Ba2Pt4Sb3As in P-4m2 by DFT (r2SCAN) → interband ε2 (0.5 eV) 46, interband ε2 (0.75 eV) 30, interband ε2 (1 eV) 25, interband ε2 (1.25 eV) 23, interband ε2 (1.5 eV) 17, interband ε2 (2 eV) 11
Ta-Nb-Pd compound Ta2Nb5Pd2 in P-1 by DFT (r2SCAN) → colour CIELAB (L*) 83, colour CIELAB (a*) 1, colour CIELAB (b*) 4, colour CIELAB (C*) 4
potassium niobium sulfide (K3Nb2S11) in C2/c by r2SCAN+rVV10 → electrons per atom (filled shells, K 3p) 6.0, band centre from the valence band top (filled shells, K 3p) -13.38 eV, electrons per atom (filled shells, Nb 4d) 3.9, electrons per atom (filled shells, S 3p) 4.4, band centre from the valence band top (filled shells, S 3p) -2.98 eV
Ca3Ga2Si3O12 garnet(100) by DFT (r2SCAN) (remark: may be polar) → surface energy 1.72 J/m²